r²SCAN+rVV10 gives CsAlH (space group No. 166) a V$_{zz}$ at the Cs nucleus of 3.10 ×10²¹ V/m², an EFG asymmetry (Cs) of 0.00, a magnitude of C$_Q$(Cs) of 0.257 MHz, a frequency of the uppermost Cs NQR line of 0.055 MHz, a V$_{zz}$ at the Al nucleus of 0.59 ×10²¹ V/m² and an EFG asymmetry (Al) of 0.00. r2SCAN meta-GGA predicts that Ni$_{12}$B$_5$As (space group No. 71) has a V$_{zz}$ at the As nucleus of -5.79 ×10²¹ V/m², an EFG asymmetry (As) of 0.46, a magnitude of C$_Q$(As) of 43.5 MHz and a frequency of the uppermost As NQR line of 22.5 MHz. r²SCAN+rVV10 predicts that Y$_5$AlTe$_4$ (space group No. 87) has a V$_{zz}$ at the Al nucleus of 0.94 ×10²¹ V/m², an EFG asymmetry (Al) of 0.00, a magnitude of C$_Q$(Al) of 3.33 MHz, a frequency of the uppermost Al NQR line of 0.999 MHz, a V$_{zz}$ at the Te nucleus of 4.05 ×10²¹ V/m² and an EFG asymmetry (Te) of 0.24. r²SCAN+rVV10 gives Ba2BeP2 (space group Ibam) a V$_{zz}$ at the Ba nucleus of -5.73 ×10²¹ V/m², an EFG asymmetry (Ba) of 0.46, a magnitude of C$_Q$(Ba) of 32.7 MHz, a frequency of the uppermost Ba NQR line of 16.9 MHz, a V$_{zz}$ at the Be nucleus of -0.005 ×10²¹ V/m² and an EFG asymmetry (Be) of 0.30. r2SCAN meta-GGA gives V$_2$CoNiIr$_2$Al$_2$ (space group No. 115) a V$_{zz}$ at the V nucleus of 0.65 ×10²¹ V/m², an EFG asymmetry (V) of 0.54, a magnitude of C$_Q$(V) of 0.822 MHz, a frequency of the uppermost V NQR line of 0.171 MHz, a V$_{zz}$ at the Co nucleus of 1.23 ×10²¹ V/m² and an EFG asymmetry (Co) of 0.00. r²SCAN+rVV10 gives Sc$_2$CBr$_2$ (space group No. 164) a V$_{zz}$ at the Br nucleus of 6.62 ×10²¹ V/m², an EFG asymmetry (Br) of 0.00, a magnitude of C$_Q$(Br) of 49.4 MHz and a frequency of the uppermost Br NQR line of 24.7 MHz. r2SCAN meta-GGA predicts that Pd$_9$Ga$_2$Bi (space group No. 123) has a V$_{zz}$ at the Ga nucleus of -0.17 ×10²¹ V/m², an EFG asymmetry (Ga) of 0.00, a magnitude of C$_Q$(Ga) of 0.714 MHz, a frequency of the uppermost Ga NQR line of 0.357 MHz, a V$_{zz}$ at the Bi nucleus of 8.78 ×10²¹ V/m² and an EFG asymmetry (Bi) of 0.00. r2SCAN meta-GGA predicts that Li$_3$Tl$_3$PdO$_8$ (space group No. 166) has a V$_{zz}$ at the Li nucleus of 0.118 ×10²¹ V/m², an EFG asymmetry (Li) of 0.91, a magnitude of C$_Q$(Li) of 0.114 MHz, a frequency of the uppermost Li NQR line of 0.064 MHz, a V$_{zz}$ at the Tl nucleus of 20.7 ×10²¹ V/m² and an EFG asymmetry (Tl) of 0.01. r2SCAN meta-GGA predicts that Ag$_5$Pb$_2$O$_6$ (space group No. 162) has a V$_{zz}$ at the Pb nucleus of 4.80 ×10²¹ V/m², an EFG asymmetry (Pb) of 0.00, a V$_{zz}$ at the O nucleus of -5.05 ×10²¹ V/m², an EFG asymmetry (O) of 0.03, a magnitude of C$_Q$(O) of 3.13 MHz and a frequency of the uppermost O NQR line of 0.937 MHz. r2SCAN meta-GGA predicts that Na$_2$Mg$_2$NiH$_6$ (space group No. 62) has a V$_{zz}$ at the Mg nucleus of 1.42 ×10²¹ V/m², an EFG asymmetry (Mg) of 0.39, a magnitude of C$_Q$(Mg) of 6.81 MHz, a frequency of the uppermost Mg NQR line of 1.99 MHz, a V$_{zz}$ at the Ni nucleus of -0.49 ×10²¹ V/m² and an EFG asymmetry (Ni) of 0.29. r2SCAN meta-GGA gives ScSi2 (space group I41/amd) a V$_{zz}$ at the Sc nucleus of -0.38 ×10²¹ V/m², an EFG asymmetry (Sc) of 0.37, a magnitude of C$_Q$(Sc) of 2.01 MHz and a frequency of the uppermost Sc NQR line of 0.425 MHz. r2SCAN meta-GGA predicts that TiIr3B4 (space group P63/m) has a V$_{zz}$ at the Ti nucleus of 0.37 ×10²¹ V/m², an EFG asymmetry (Ti) of 0.00, a magnitude of C$_Q$(Ti) of 2.19 MHz and a frequency of the uppermost Ti NQR line of 0.469 MHz. r2SCAN meta-GGA predicts that YCuPb (space group No. 186) has a V$_{zz}$ at the Y nucleus of -1.37 ×10²¹ V/m², an EFG asymmetry (Y) of 0.00, a V$_{zz}$ at the Cu nucleus of 0.01 ×10²¹ V/m², a V$_{zz}$ at the Pb nucleus of 15.7 ×10²¹ V/m² and an EFG asymmetry (Pb) of 0.00. r2SCAN meta-GGA predicts that NbWMo$_2$ (space group No. 123) has a V$_{zz}$ at the Nb nucleus of -0.33 ×10²¹ V/m², an EFG asymmetry (Nb) of 0.00, a magnitude of C$_Q$(Nb) of 2.58 MHz, a frequency of the uppermost Nb NQR line of 0.431 MHz, a V$_{zz}$ at the W nucleus of 2.68 ×10²¹ V/m² and an EFG asymmetry (W) of 0.00. r2SCAN meta-GGA predicts that NaScMo2O8 (space group P-3m1) has a V$_{zz}$ at the Na nucleus of -1.02 ×10²¹ V/m², an EFG asymmetry (Na) of 0.00, a magnitude of C$_Q$(Na) of 2.56 MHz, a frequency of the uppermost Na NQR line of 1.28 MHz, a V$_{zz}$ at the Sc nucleus of -1.65 ×10²¹ V/m² and an EFG asymmetry (Sc) of 0.00. r2SCAN meta-GGA predicts that CuGa$_5$ (space group No. 65) has a V$_{zz}$ at the Cu nucleus of 1.28 ×10²¹ V/m², an EFG asymmetry (Cu) of 0.76, a magnitude of C$_Q$(Cu) of 6.83 MHz and a frequency of the uppermost Cu NQR line of 3.73 MHz. r2SCAN meta-GGA predicts that Mg$_2$PdSn$_2$ (space group No. 141) has a V$_{zz}$ at the Mg nucleus of 1.57 ×10²¹ V/m², an EFG asymmetry (Mg) of 0.78, a magnitude of C$_Q$(Mg) of 7.58 MHz, a frequency of the uppermost Mg NQR line of 2.08 MHz, a V$_{zz}$ at the Pd nucleus of 1.25 ×10²¹ V/m² and an EFG asymmetry (Pd) of 0.00. r²SCAN+rVV10 predicts that ordered Cd$_{0.5}$Zn$_{0.5}$SnSb$_2$ (space group No. 82) has a V$_{zz}$ at the Cd nucleus of -0.54 ×10²¹ V/m², an EFG asymmetry (Cd) of 0.00, a V$_{zz}$ at the Zn nucleus of 0.186 ×10²¹ V/m², an EFG asymmetry (Zn) of 0.00, a magnitude of C$_Q$(Zn) of 0.549 MHz and a frequency of the uppermost Zn NQR line of 0.165 MHz. r2SCAN meta-GGA predicts that La$_2$Pd$_4$Al$_5$ (space group No. 69) has a V$_{zz}$ at the La nucleus of 12.9 ×10²¹ V/m², an EFG asymmetry (La) of 0.16, a magnitude of C$_Q$(La) of 64.2 MHz, a frequency of the uppermost La NQR line of 13.7 MHz, a V$_{zz}$ at the Pd nucleus of -2.39 ×10²¹ V/m² and an EFG asymmetry (Pd) of 0.73. r²SCAN+rVV10 predicts that Sr$_4$PdAu (space group No. 15) has a V$_{zz}$ at the Pd nucleus of 0.78 ×10²¹ V/m², an EFG asymmetry (Pd) of 0.95, a magnitude of C$_Q$(Pd) of 12.5 MHz and a frequency of the uppermost Pd NQR line of 3.33 MHz. r2SCAN meta-GGA gives V$_2$RuB$_2$ (space group No. 127) a V$_{zz}$ at the V nucleus of 1.62 ×10²¹ V/m², an EFG asymmetry (V) of 0.21, a magnitude of C$_Q$(V) of 2.03 MHz, a frequency of the uppermost V NQR line of 0.434 MHz, a V$_{zz}$ at the Ru nucleus of 10.6 ×10²¹ V/m² and an EFG asymmetry (Ru) of 0.00. r2SCAN meta-GGA gives Sn3GeO8 (space group Immm) a V$_{zz}$ at the Ge nucleus of 4.21 ×10²¹ V/m², an EFG asymmetry (Ge) of 0.89, a magnitude of C$_Q$(Ge) of 19.9 MHz and a frequency of the uppermost Ge NQR line of 3.10 MHz. r2SCAN meta-GGA predicts that Sc$_2$CrC$_3$ (space group No. 55) has a V$_{zz}$ at the Cr nucleus of -4.33 ×10²¹ V/m², an EFG asymmetry (Cr) of 0.90, a magnitude of C$_Q$(Cr) of 15.7 MHz and a frequency of the uppermost Cr NQR line of 8.84 MHz. r²SCAN+U gives Tl$_2$CuCdF$_6$ (space group No. 139) a V$_{zz}$ at the Tl nucleus of 2.45 ×10²¹ V/m², an EFG asymmetry (Tl) of 0.00, a V$_{zz}$ at the Cu nucleus of -24.8 ×10²¹ V/m², an EFG asymmetry (Cu) of 0.00, a magnitude of C$_Q$(Cu) of 132 MHz and a frequency of the uppermost Cu NQR line of 66.0 MHz.